Simulation summary

Zr$_{3}$CuN$_{4}$ (I4/mmm) | PBEsol | elastic constant C$_{33}$ 365.8 GPa | elastic constant C$_{44}$ 115.6 GPa | ν$_{H}$ 0.283 | longitudinal acoustic velocity (polycrystalline average) 7.542 km s⁻¹ | speed of sound (shear waves, polycrystal) 4.152 km s⁻¹ | elastic-constant Debye temperature T$_{D}$ 610.7 K
Ni$_{3}$Te$_{2}$ (R32) | r2SCAN | main component V$_{zz}$ of the EFG tensor at Ni 2.17 ×10²¹ V/m² | Ni-site field-gradient asymmetry parameter 0.87 | magnitude of the Ni quadrupole coupling constant 8.51 MHz | highest Ni NQR frequency 4.76 MHz | main component V$_{zz}$ of the EFG tensor at Te 2.18 ×10²¹ V/m² | Te-site field-gradient asymmetry parameter 0.00
Zr$_{3}$SiN (Cmcm) | r2SCAN | shear modulus 103 GPa | Young's modulus E 258 GPa | Poisson ratio 0.25 | density ρ 6.31 g/cm³ | bulk modulus of elasticity 169 GPa | universal anisotropic index 0.36
Fe2MnGa (Immm) | r2SCAN + SOC | spin-only saturation magnetization μ₀M_s 1.92 T
MnCa$_{3}$N$_{3}$ (Cmcm), at 600 K | r2SCAN | median MFP of heat-carrying phonons 11 nm | median v$_{g}$ of heat-carrying phonons 3.6 km s⁻¹ | median phonon lifetime (heat-carrying modes) 2.9 ps
TiSi(110)/AgGaTe$_{2}$(110) | r2SCAN+rVV10 (remark: this method failed a lab check: work of separation) | work of separation W$_{sep}$ 1.14 J/m^2
AlBeFeV (F$\bar{4}$3m) | HSE06 | calculated minimum direct energy gap 1.00 eV | calculated E$_{g}$^SOC 0.72 eV
NaPSSe$_{2}$ (Immm) | HSE06 | ΔH$_{f}$ -0.49 eV atom⁻¹